DFT results

r2SCAN+DMFT at 600 K with no U on the anions gives zeta-Ti$_{4}$N$_{3}$ (double counting: following, bands: r2scan, kelvin: 600, wavelength: 5000) an energy gap of the paramagnetic phase in the DMFT optical-response calculation of 0.0 eV, a reflectance at a wavelength of 5000 nm from dynamical mean-field theory of 87 %, an absorption coefficient at a wavelength of 5000 nm from dynamical mean-field theory of 29.6 per μm, a ∫σ$_{DMFT}$(ω)dω/∫σ$_{band}$(ω)dω for ħω below 0.5 eV of 99 %, an α$_{sol}$ (flat surface, DMFT) of 39.5 % and a light transmittance τ$_{v}$ (metal film, thickness 10 nm, DMFT) of 34 %.